Q: What does GW (G0W0@r2SCAN) give for Ca substituting for Mg in NaMgSb (space group P4/nmm) (1 in 16)?
A: The calculated largest spacing between adjacent energy levels near the Fermi level is 1.793 eV and the calculated HOMO-LUMO energy gap ΔEHL is 1.793 eV.

Q: What does B3LYP give for MgNi2O4 (space group I4_1/amd)?
A: The calculated largest spacing between adjacent energy levels near the Fermi level is 2.253 eV, the calculated HOMO-LUMO energy gap ΔEHL is 2.253 eV and the max. atomic spin moment ms is 0.853 Bohr magnetons.